Calculated properties

[DFT (PBEsol)] SrMg₂Bi₂ (P3̄m1, no. 164): volume of the unit cell = 156.9 Å³, number of atoms in the cell = 5, volume per atom = 31.37 Å³
[r²SCAN+rVV10] K₆Co₂O₅ (P4₂/mnm, no. 136): unit-cell volume (26 atoms) = 497.1 Å³
[DFT (r2SCAN)] Re₃Ge₃As₄ (Im3̄m, no. 229): cell volume (Z = 4) = 676.8 Å³
[DFT (LDA)] InSb: unit-cell volume (8 atoms) = 269.7 Å³, volume per atom = 33.72 Å³
[DFT (r2SCAN)] Fe6CoGe (P4/mmm): volume of the conventional unit cell = 94.80 Å³, number of formula units Z = 1, volume per atom = 11.85 Å³
[MACE-MPA-0 (machine-learned potential)] L12 Fe₃Pt: conventional cell volume (4 atoms) = 52.34 Å³
[SevenNet-l3i5 (machine-learned potential)] SiC (R3̄m, no. 166): unit cell volume (hexagonal axes) = 135.9 Å³, number of formula units Z = 6
[hybrid DFT (HSE06)] BaRh₃B₂ (P6/mmm, no. 191): volume of the unit cell = 83.10 Å³, number of formula units Z = 1
[DFT (PBEsol)] ordered Mg₀.₅Zn₀.₅ (P6̄m2, no. 187): volume of the conventional unit cell = 34.87 Å³, number of atoms in the cell = 2
[r²SCAN0] YB₆ (Pm3̄m, no. 221): unit-cell volume (Z = 1) = 67.76 Å³, volume per atom = 9.680 Å³
[DFT (r2SCAN)] Hf₂SiO (P6₃/mmc, no. 194): unit cell volume = 116.0 Å³, number of atoms in the cell = 8, volume per atom = 14.49 Å³
[hybrid DFT (HSE06)] cubic RbTaO₃: volume of the conventional unit cell (5 atoms) = 65.33 Å³
[MACE-MPA-0+D3(BJ) (machine-learned potential)] GaInO₃ (R3̄, no. 148): cell volume (hexagonal axes, Z = 6) = 340.2 Å³
[DFT (r2SCAN)] NbRuSi₂ (Pnnm, no. 58): unit cell volume (Z = 12) = 686.4 Å³, volume per atom = 14.30 Å³
[r²SCAN+rVV10] WMo₂ (P3̄m1, no. 164): unit cell volume (3 atoms) = 46.92 Å³, volume per atom = 15.64 Å³
[DFT (PBE)] WVS₄ (Cmmm, no. 65): volume of the unit cell (12 atoms) = 217.6 Å³